Computed values

When HAlSeO₅ in C2/c is calculated with DFT-PBEsol, the unit-cell volume is 336.8 Å³ and the number of atoms in the cell is 32. We ran DFT-r2SCAN on Ni₆UGe₄ in P6̄m2 and found that its unit cell volume is 149.9 Å³ and its number of atoms in the cell is 11. When TiSn₂Te₂Se₄ in C2/m is calculated with r²SCAN+rVV10, the cell volume V (Z = 2) is 491.0 Å³. When Au₃Cs₂ in R3̄m is calculated with r²SCAN+rVV10, the unit cell volume (hexagonal axes, 15 atoms) is 494.5 Å³. We ran DFT-PBEsol on CoB in P6₃/mmc and found that its volume of the conventional unit cell is 31.80 Å³, its number of formula units Z is 2 and its volume per atom is 7.950 Å³. We ran r²SCAN+U on huanzalaite (WMgO₄) and found that its volume of the conventional unit cell (Z = 2) is 131.2 Å³. When CoCu3Al5 in P2/m is calculated with SevenNet-0 (machine-learned potential), the unit cell volume (9 atoms) is 139.2 Å³ and the volume per atom is 15.46 Å³. When Mg₅S₂SeTe₂ in R3m is calculated with PET-OMat-S (machine-learned potential), the cell volume (hexagonal axes, 30 atoms) is 843.4 Å³. We ran DFT-PBEsol on Ag₅Hf in P4/mmm and found that its unit cell volume is 103.9 Å³ and its number of atoms in the cell is 6. We ran DFT-r2SCAN on Mn₅SrAs₃ in Cmcm and found that its cell volume V is 653.8 Å³, its number of atoms in the cell is 36 and its volume per atom is 18.16 Å³. We ran r²SCAN+U on TiCrCs₂Cl₆ in C2/m and found that its volume of the unit cell (Z = 2) is 576.4 Å³. We ran PBE+D3(BJ) on HgBe₃O₄ in I4̄2m and found that its volume of the unit cell (16 atoms) is 144.7 Å³. We ran DFT-r2SCAN on GaTl₂Zr in I4/mmm and found that its volume of the conventional unit cell is 175.2 Å³ and its number of atoms in the cell is 8. When Ru2CuNiAl4 in P4mm is calculated with DFT (LDA), the unit cell volume is 100.1 Å³, the number of formula units Z is 1 and the volume per atom is 12.52 Å³. When SrPt3B in P4mm is calculated with PET-OMAD-S (machine-learned potential), the cell volume (Z = 1) is 80.93 Å³. When Pt₅Pd in C2/m is calculated with DFT-PBEsol, the volume of the unit cell is 179.2 Å³, the number of atoms in the cell is 12 and the volume per atom is 14.93 Å³. When Mg2SnGeS6 in R3 is calculated with DFT-HSE06, the unit cell volume (hexagonal axes) is 596.7 Å³, the number of atoms in the cell is 30 and the volume per atom is 19.89 Å³. We ran MACE-MPA-0 (machine-learned potential) on Sr₄N₂BrI in R3̄m and found that its volume of the conventional unit cell (hexagonal axes) is 625.5 Å³, its number of atoms in the cell is 24 and its volume per atom is 26.06 Å³. When W₃SeS₅ in Cc is calculated with r²SCAN+rVV10, the unit cell volume is 668.5 Å³ and the number of formula units Z is 4. When Heusler SnCo₂Ti in Fm3̄m is calculated with DFT-PBEsol, the unit cell volume is 216.4 Å³, the number of atoms in the cell is 16 and the volume per atom is 13.52 Å³. When RuNi₂V in I4̄m2 is calculated with DFT-r2SCAN, the unit cell volume is 95.12 Å³ and the number of atoms in the cell is 8. We ran r²SCAN+D3(BJ) on α-CsPbI3 in Pm-3m and found that its unit cell volume is 249.4 Å³, its number of formula units Z is 1 and its volume per atom is 49.87 Å³. We ran DFT-r2SCAN on Mn3GaB in Pm-3m and found that its unit-cell volume (5 atoms) is 65.35 Å³ and its volume per atom is 13.07 Å³. We ran DFT-r2SCAN on W₅Mo₂ in R3̄m and found that its unit-cell volume (hexagonal axes, Z = 3) is 332.7 Å³.